HSE06 predicts that monoclinic Na₂AuCoO₄ in Pm, No. 6 (+2% biaxial (100) strain at constant perpendicular cell length) has a calculated bandgap of 3.56 eV. r²SCAN predicts that orthorhombic Ca₄Cu₅O₁₀ in Cmme, No. 67 has a calculated bandgap of 0.32 eV.